| formula | space group | system | functional | remark | result | observed |
|---|---|---|---|---|---|---|
| AgHg2GaTe4 | I-42m, #121 | - | r2SCAN+rVV10 | - | average volume per atom 32.4 Å³ per atom | - |
| Sr(BF4)2 (strontium tetrafluoroborate) | P-3m1, #164 | - | r2SCAN+rVV10 | - | average electron effective mass 0.72 m_0 | - |
| wurtzite GaN | P63mc | Be on Ga's site next to Cd on Ga's site | hybrid DFT (HSE06) | the host may rearrange around Be_Ga–Cd_Ga(+1) | binding energy of the complex for (Be(Ga)-Cd(Ga))^{+} from Be(Ga)^{0} + Cd(Ga)^{+} (positive if bound) 0.88 eV | - |
| Rb2AcNpSe4 | P2/m, #10 | - | r2SCAN+rVV10 | - | avg. Bader vol. (Rb) 29.3 Å³; avg. Bader vol. (Ac) 25.9 Å³; avg. Bader vol. (Np) 23.2 Å³; avg. Bader vol. (Se) 41.1 Å³ | - |
| ZnInGeAs3 | Cm, #8 | - | r2SCAN+rVV10 | - | average on-site force constant of Zn 108 N/m; average on-site force constant of In 139 N/m; average on-site force constant of Ge 176 N/m; average on-site force constant of As 163 N/m | - |
| Sr3GeO(001) surface | Pnma, #62 | - | r2SCAN+rVV10 | perhaps lowered by a distortion | specific surface energy 0.75 J/m^2 | - |
| BaCo2In3 | Cmcm, #63 | - | DFT (r2SCAN) | - | Co quadrupolar coupling magnitude 13.8 MHz; highest zero-field quadrupole resonance frequency of the Co nuclei 2.84 MHz | - |
| SiO2 (silicon dioxide) | C2221, #20 | electron carriers | r2SCAN+SOC | - | thermoelectric power (TEP) at 900 K with doping of 1e+18 per cubic centimetre -560 μV K⁻¹; thermoelectric power (TEP) at 900 K with doping of 1e+19 per cubic centimetre -363 μV K⁻¹; thermoelectric power (TEP) at 900 K with doping of 1e+20 per cubic centimetre -177 μV K⁻¹ | - |
| BaMn(PO4)2 | P-3, #147 | at 300 K | r2SCAN+U | - | frequency below which phonons contribute 50% of κ_L 74 cm^-1; frequency below which phonons contribute 90% of κ_L 368 cm^-1 | - |
| ilmenite-type calcium tin oxide | - | vacancy on the O sublattice | r2SCAN with HSE06 band edges | further charges may be stable | no-phonon line energy for hole trapping by the defect in charge state +1 2.62 eV; reorganisation energy λ for hole capture by a centre of charge +1 1.27 eV; average phonon energy for hole capture in charge state +1 43 meV; lower-bound Huang-Rhys factor for capture of a hole by the defect with charge +1 29.4; classical barrier for nonradiative hole capture in charge state +1 0.36 eV; luminescence peak if a centre of charge +1 captures a hole radiatively 1.35 eV | - |
| Zr6CoZn2 | P-62m, #189 | - | DFT (r2SCAN) | - | imaginary part of the interband dielectric function at 0.5 eV 91; imaginary part of the interband dielectric function at 0.75 eV 52; imaginary part of the interband dielectric function at 1 eV 41; imaginary part of the interband dielectric function at 1.25 eV 29; imaginary part of the interband dielectric function at 1.5 eV 25; imaginary part of the interband dielectric function at 2 eV 24 | - |
| CdInAlCl6 | P312, #149 | - | r2SCAN+rVV10 | - | nearest-neighbour Al–Cl distance 2.34 Å; nearest-neighbour Cd–Cl distance 2.62 Å; nearest-neighbour In–Cl distance 3.13 Å | - |
| LiIO3 (lithium iodate) | Pna21, #33 | - | DFT (r2SCAN) | - | hole effective mass along the a axis 3.0 m_0; hole effective mass along c 4.2 m_0; hole effective mass along the b axis 14 m_0 | - |
| LaMg2TaN4 | Pmn21, #31 | positive charge carriers (holes) | r2SCAN+SOC | - | thermoelectric power (TEP) at 600 K with doping of 1e+18 per cubic centimetre 731 μV K⁻¹; thermoelectric power (TEP) at 600 K with doping of 1e+19 per cubic centimetre 532 μV K⁻¹; thermoelectric power (TEP) at 600 K with doping of 1e+20 per cubic centimetre 336 μV K⁻¹; thermoelectric power (TEP) at 600 K with doping of 1e+21 per cubic centimetre 154 μV K⁻¹ | - |
| Ca2Pt3O8 | R-3m | at 600 K | DFT (r2SCAN) | - | κ-weighted median phonon group velocity for transport along the most conductive direction 2.3 km/s; median phonon scattering time for heat-carrying modes in the direction of best heat conduction 13 ps | - |
| CaBi2S2F4 | I4/mmm, #139 | - | DFT (r2SCAN) | - | splitting of the top two valence bands 0.57 eV | - |
| BaCuO2(O2) | P-1, #2 | (001) surface, O-terminated, with BaO beneath | DFT (r2SCAN) | - | scalar surface stress ½ Tr f (positive if tensile) 0.4 N/m | - |
| Tl2NiSnO6 | C2 | - | r2SCAN+U | - | energy offset ΔE to the next same-spin valence band 0.23 eV | - |
| Ti3AlN2 MAX phase | - | - | SevenNet-l3i5 (machine-learned potential) | - | minimum optical phonon frequency ω_min at the Γ point (imaginary modes negative) 61.45 cm^-1 | - |
| ordered In0.5Al0.5N | Pna21, #33 | - | DFT (r2SCAN) | - | N a-axis RMS displacement at 298 K 0.066 Å; rms displacement of N along the b axis at 298 K 0.066 Å; √⟨u_c²⟩ of N at 298 K 0.067 Å | - |
| KAg2TaSe4 | Ama2, #40 | - | r2SCAN+rVV10 shifted to the HSE06 gap | - | long-wavelength index of refraction 2.39; ion-clamped dielectric constant 5.72; refractive index at 589 nm 2.61; Δn (long-wavelength limit) 0.071; 589 nm birefringence 0.081; threshold energy for direct absorption of 1 per micrometer 2.65 eV | - |
| β-Ga2O3 | C2/m | Fe on Ga's site next to S on O's site | PBE0 | - | ε(2+/0) − E_v 1.97 eV; ε(0/-) − E_v 3.99 eV | - |
| C18H16Br2N4 | P21/c, #14 | - | r2SCAN+rVV10 | - | nearest-neighbour C–H distance 1.08 Å; nearest-neighbour C–N distance 1.29 Å; nearest-neighbour C–C distance 1.38 Å; nearest-neighbour C–Br distance 1.90 Å | - |
| ZrTi3C2S2 | P3m1 | - | DFT (r2SCAN) | - | occupied S 3p band center relative to the Fermi level -5.10 eV | - |
| AuPbSb | P63mc, #186 | - | r2SCAN+rVV10 | - | average volume per atom 26.9 Å³ per atom | - |
| C5H5NSe3 | P-1, #2 | - | HLE17 | - | average electron effective mass 1.18 m_0 | - |
| Zr3MnNi8 | R3m, #160 | - | DFT (r2SCAN) | - | mean Bader effective charge Q_B of Zr 1.51 e; mean Bader effective charge Q_B of Mn 0.46 e; mean Bader effective charge Q_B of Ni -0.62 e | - |
| Zr5Pb3Te | P63/mcm, #193 | - | DFT (r2SCAN) | - | plasma energy ħω_p (r2SCAN) 2.10 eV; electrical resistivity of a square nanowire 8 nm wide at 300 K (r2SCAN) 74.2 uOhm cm; phonon-limited resistivity at 77 K from the Ziman formula (r2SCAN) 12.66 uOhm cm; Drude scattering time τ at 300 K 17.34 fs; phonon-limited temperature coefficient of resistivity α (r2SCAN, 300 K) 0.348 % per K; maximum-to-minimum directional resistivity ratio from the r²SCAN functional 1.90 | - |
| galena (lead(II) sulfide) | Fm-3m, #225 | - | HSE06, on the structure from r2SCAN+rVV10, of the electrons alone, at long wavelengths | - | HSE06 birefringence 0.000; n_HSE06 3.647 | refractive index = 3.88 (at 413.3 nm) |
| Zr7TaN8 | Fm-3m, #225 | - | isotropic Eliashberg theory in r2SCAN | - | superconducting transition temperature from isotropic Eliashberg theory 17.5 K | - |
| BaSc35As25S10 | Pmmm, #47 | - | DFT (r2SCAN) | - | magnetic moment per atom 0.00 μB/atom | - |
| MnPd8Te2 | C2/m | - | DFT (r2SCAN) | - | bulk modulus B_0 110 GPa | - |